According to optB88-vdW, Ge3Se4Sn in Pm-3m, #221 has a unit-cell volume of 201.1 Å³, a number of formula units Z of 1 and a volume per atom of 25.14 Å³.

According to r2SCAN+D4, Cl4Nb in C2/m, #12 has a unit-cell volume of 500.8 Å³ and a number of formula units Z of 4.

At the r2SCAN+rVV10 level, Bi2Br2O4Pb in Ccce, #68 shows a unit-cell volume of 657.0 Å³ and a number of atoms in the cell of 36.

According to HSE, Al3As2InP2 in Cmm2, #35 has a unit-cell volume of 366.2 Å³, a number of formula units Z of 2 and a volume per atom of 22.88 Å³.

At the r²SCAN level, CsRbSn2 in C2/c, #15 shows a unit-cell volume of 1506 Å³ and a number of formula units Z of 8.

At the GGA-PBEsol level, Fe2PdPt in I4/mmm, #139 shows a unit-cell volume of 106.3 Å³ and a number of atoms in the cell of 8.

At the PET-OMat-S (machine-learned potential) level, B1 HNa shows a unit-cell volume (Z = 4) of 112.7 Å³ and a volume per atom of 14.09 Å³.

According to r²SCAN, P2ScTi3 in I4mm, #107 has a unit-cell volume (12 atoms) of 187.4 Å³.